Computed values

Compound, Symmetry, System, Theory, Remark, ΔEf [eV/atom]
Mg14SnBi, Amm2, -, DFT-r2SCAN, -, 0.0
TiSnPtS6, P-31c, -, rev-vdW-DF2, -, -0.7
NaInO2, I-42d, -, SCAN+rVV10, doubtful: it relaxed to a cell whose proportions differ from the given one's by over 8%, -1.8
Tl2CdCoF6, P2/m, -, r2SCAN+U, -, -2.2
Ti2NbP2, P4/mbm, -, DFT-r2SCAN, -, -1.1
ordered Ba0.25Sr0.25Ca0.5Te2, P422, -, MS0, -, -1.2
EuCu2Ga3, P6/mmm, -, DFT-r2SCAN, -, -0.4
Rb2BiTaO6, Fm-3m, -, DFT-HSE06, -, -1.8
ordered Hf0.5Zr0.5Mo2, F-43m, -, DFT-HSE06, -, -0.1
La5Pd2Au5, C2/m, -, DFT-r2SCAN, -, -0.9
K2AgEuCl6, R-3m, -, r2SCAN+rVV10, -, -2.0
La3Hg2Sn4, C2/m, -, DFT-HSE06, -, -0.7
KAgSn2I6, R3, -, r2SCAN+rVV10, -, -0.7
Pd2AuIn, P42/mmc, -, DFT-r2SCAN, -, -0.4
W2TiMoTe8, P3m1, -, r2SCAN+rVV10, -, -0.3
C18H18Br2N2, P21/c, -, r2SCAN+rVV10, -, 0.0
HfTi5N6, P-6m2, -, PET-MAD-S 1.6 (machine-learned potential), -, -1.9
LiCu3TiS4, P-43m, -, optB86b-vdW, -, -0.9
LiScPdGe, P-43m, -, mBEEF, doubtful: it includes the strain energy of another functional's geometry, -0.6
K4NiBr6, R-3c, -, r2SCAN+U+rVV10, -, -1.6
InTi4N3, P63/mmc, -, DFT-r2SCAN, -, -1.6
VWCr2, Cmme, -, DFT-r2SCAN, -, 0.0
Fr4Pd, Cmcm, -, r2SCAN+rVV10, -, 0.1
Cu(BF4)2, C2/m, -, r2SCAN+U+rVV10, -, -2.7
Ba2ZnSbAs, P21/m, -, r2SCAN+rVV10, -, -1.1
Sb3AsTe3, R-3m, -, r2SCAN+rVV10, -, -0.1
Hf2Ir3CuSi4, P-4m2, -, optB86b-vdW, -, -0.7
AgSc0.267Al0.733O2, R-3m, random mixed crystal, DFT-r2SCAN, -, -2.2
BaSrNbO4, I4mm, -, DFT-r2SCAN, -, -3.0
YRhTe, F-43m, -, DFT-r2SCAN, -, -1.2
Mg5Ir, C2/m, -, DFT-r2SCAN, -, -0.2
GdNi2Hg, Pmma, -, DFT-r2SCAN, -, -0.4